[DFT-r2SCAN] Zn2Cu3Sc [P6_3/mmc]: Drude plasma energy ħΩ_p = 5.64 eV, Fermi-surface rms average of vF = 5.98 ×10⁵ m/s, ρλ = 9.75 ×10⁻¹⁶ Ω m², minimum unscreened plasma frequency = 5.60 eV, Drude plasma energy (maximum over directions) = 5.71 eV, ρ0λ along the best axis = 9.08 ×10⁻¹⁶ Ω m²
[DFT-r2SCAN] ordered YIr2Ga1.5Al0.5 [P-4m2]: Drude plasma energy ħΩ_p = 4.19 eV, Fermi-surface rms average of vF = 5.47 ×10⁵ m/s, ρλ = 15.9 ×10⁻¹⁶ Ω m², minimum unscreened plasma frequency = 3.57 eV, Drude plasma energy (maximum over directions) = 4.47 eV, ρ0λ along the best axis = 13.7 ×10⁻¹⁶ Ω m²
[DFT-r2SCAN] Al2ZnSr6 [Immm]: Drude plasma energy ħΩ_p = 1.50 eV, Fermi-surface rms average of vF = 2.31 ×10⁵ m/s, ρλ = 54.2 ×10⁻¹⁶ Ω m², minimum unscreened plasma frequency = 1.21 eV, Drude plasma energy (maximum over directions) = 1.64 eV, ρ0λ along the best axis = 46.4 ×10⁻¹⁶ Ω m²
[DFT-r2SCAN] AlGaCa [P6_3mc]: Drude plasma energy ħΩ_p = 2.11 eV, Fermi-surface rms average of vF = 5.93 ×10⁵ m/s, ρλ = 68.1 ×10⁻¹⁶ Ω m², minimum unscreened plasma frequency = 1.57 eV, Drude plasma energy (maximum over directions) = 2.34 eV, ρ0λ along the best axis = 57.2 ×10⁻¹⁶ Ω m²
[DFT-r2SCAN] Mg11La3 [Immm]: Drude plasma energy ħΩ_p = 2.46 eV, Fermi-surface rms average of vF = 3.22 ×10⁵ m/s, ρλ = 28.9 ×10⁻¹⁶ Ω m², minimum unscreened plasma frequency = 2.09 eV, Drude plasma energy (maximum over directions) = 2.65 eV, ρ0λ along the best axis = 24.9 ×10⁻¹⁶ Ω m²
[DFT-r2SCAN] Sn3CuNb5 [P6_3/mcm]: Drude plasma energy ħΩ_p = 2.46 eV, Fermi-surface rms average of vF = 3.03 ×10⁵ m/s, ρλ = 27.2 ×10⁻¹⁶ Ω m², minimum unscreened plasma frequency = 2.26 eV, Drude plasma energy (maximum over directions) = 2.82 eV, ρ0λ along the best axis = 20.8 ×10⁻¹⁶ Ω m²
[DFT-r2SCAN] Ti3ON3 [I-43m]: Drude plasma energy ħΩ_p = 2.07 eV, Fermi-surface rms average of vF = 2.96 ×10⁵ m/s, ρλ = 35.7 ×10⁻¹⁶ Ω m²
[DFT-r2SCAN] PdMn4Hf5 [P4/mmm]: Drude plasma energy ħΩ_p = 3.19 eV, Fermi-surface rms average of vF = 3.46 ×10⁵ m/s, ρλ = 17.9 ×10⁻¹⁶ Ω m², minimum unscreened plasma frequency = 0.90 eV, Drude plasma energy (maximum over directions) = 3.85 eV, ρ0λ along the best axis = 12.3 ×10⁻¹⁶ Ω m²